| Crystal | Symmetry | Theory | Spin-only saturation magnetization μ₀M_s [T] |
|---|---|---|---|
| MnFe2CoP2 | Pmc21 | r2SCAN+SOC | 1.07 |
| Ni<sub>4</sub>As<sub>3</sub>SeS<sub>4</sub> | R3 | r2SCAN+SOC | 0.06 |
| Mn<sub>5</sub>C<sub>2</sub> | C2/c | r2SCAN+SOC | 0.20 |
| SrAg<sub>2</sub>MnS<sub>4</sub> | I-42m | r2SCAN+SOC | 0.22 |
| Sr3MnN3 | P63/m | r2SCAN+SOC | 0.18 |
| ScCoP | Pnma | r2SCAN+SOC | 0.25 |
| CoIrGaAl | P4mm | r2SCAN+SOC | 0.11 |
| Ca<sub>2</sub>CrNi<sub>3</sub>P<sub>4</sub> | P-4m2 | r2SCAN+SOC | 0.21 |
| Ti<sub>6</sub>Co<sub>5</sub>Pd | Immm | r2SCAN+SOC | 0.37 |
| VPt<sub>5</sub>P | P4/mmm | r2SCAN+SOC | 0.23 |
| AgV(SO<sub>4</sub>)<sub>2</sub> | R-3 | r2SCAN+SOC | 0.16 |
| TlV<sub>5</sub>Se<sub>8</sub> | Cm | r2SCAN+SOC | 0.39 |